crystal  symmetry  method  result
(10-12)-oriented intermetallic SrCuBi surface  P63/mmc, No. 194  the study of adsorption in BEEF-vdW (on RPBE's structures)  σ_BEEF-vdW(ΔE_ads(H)) 0.14 eV; σ(E_ads) of CH3 from the BEEF-vdW ensemble 0.19 eV; σ_BEEF-vdW(ΔE_ads(H) − ΔE_ads(CH3)) 0.08 eV
(0001)-oriented 1T-Te2Ti surface  -  the study of adsorption in BEEF-vdW (on RPBE's structures)  σ_BEEF-vdW(ΔE_ads(H)) 0.07 eV